Calculated properties

Q: What does r2SCANh give for SnRu2 (Pnma)?
A: The unit cell volume (Z = 4) is 185.8 Å³.

Task: estimate the SevenNet-0 (machine-learned potential) result for PbCu2BeTe4 (Fmm2).
Answer: cell volume (32 atoms) 918.8 Å³

Task: estimate the r²SCAN result for CuAg2SiO4 (I-4).
Answer: unit cell volume 206.1 Å³ and number of atoms in the cell 16

Q: What does LDA give for YSeH (P-6m2)?
A: The unit cell volume is 46.91 Å³ and the number of atoms in the cell is 3.

Task: estimate the rMS-RPBEl result for AlAg6Mg (P4/mmm).
Answer: unit cell volume (Z = 1) 136.6 Å³

Q: What does MS-B86bl give for Sr2PBr (I41/amd)?
A: The cell volume V is 528.2 Å³ and the number of atoms in the cell is 16.

Task: estimate the r²SCAN result for CaAl2O4 (calcium monoaluminate) (R-3m).
Answer: volume of the conventional unit cell (hexagonal axes, Z = 3) 235.8 Å³ and volume per atom 11.23 Å³

Q: What does HSE12s give for SnInCa2 (P4/mmm)?
A: The unit cell volume is 112.5 Å³ and the number of atoms in the cell is 4.

Q: What does r²SCAN give for ZnNi4Co4 (I4/mmm)?
A: The conventional cell volume is 196.4 Å³ and the number of formula units Z is 2.

Q: What does r²SCAN give for Ga2NiYCaSi (I-4m2)?
A: The unit cell volume (Z = 4) is 473.5 Å³.

Task: estimate the r2SCAN+rVV10 result for Pt2SeS3 (R-3m).
Answer: volume of the conventional unit cell (hexagonal axes) 740.9 Å³, number of formula units Z 6 and volume per atom 20.58 Å³

Q: What does r²SCAN give for AlLiAs2O7 (C2)?
A: The cell volume is 237.6 Å³ and the number of formula units Z is 2.

Task: estimate the r²SCAN result for ScZr2V3N3 (P4/nmm).
Answer: conventional cell volume (Z = 2) 227.9 Å³

Q: What does r²SCAN give for Cr5LiS8 (Cm)?
A: The cell volume V is 526.1 Å³, the number of formula units Z is 2 and the volume per atom is 18.79 Å³.

Task: estimate the r²SCAN result for Mo2O5Cl2 (Cmc21).
Answer: unit cell volume (36 atoms) 660.6 Å³ and volume per atom 18.35 Å³

Q: What does r²SCAN give for ZrGa2O3 (P21/c)?
A: The cell volume (72 atoms) is 996.5 Å³.

Task: estimate the PBEsol result for SnY2 (P4/nmm).
Answer: conventional cell volume 167.5 Å³, number of formula units Z 2 and volume per atom 27.91 Å³

Task: estimate the LDA result for Li2B4O7 (I41cd).
Answer: conventional cell volume (Z = 8) 888.2 Å³

Q: What does PBEsol give for MoCrC2 (R-3m)?
A: The unit cell volume (hexagonal axes) is 111.8 Å³ and the number of formula units Z is 3.

Task: estimate the optB86b-vdW result for AuNaI2 (P63/mmc).
Answer: unit-cell volume (Z = 2) 320.8 Å³

Q: What does r2SCAN+D3(BJ) give for Ta2HfO4 (I41/amd)?
A: The unit cell volume (Z = 4) is 306.3 Å³.

Task: estimate the PET-OMat-S (machine-learned potential) result for ZrCaK2S4 (P2/m).
Answer: unit-cell volume 201.6 Å³ and number of atoms in the cell 8

Task: estimate the MACE-MPA-0 (machine-learned potential) result for Al8As3PSb4 (R3m).
Answer: unit cell volume (hexagonal axes) 1245 Å³ and number of formula units Z 3

Task: estimate the PBE0 result for lawrencite (iron dichloride).
Answer: unit cell volume (hexagonal axes, Z = 3) 224.6 Å³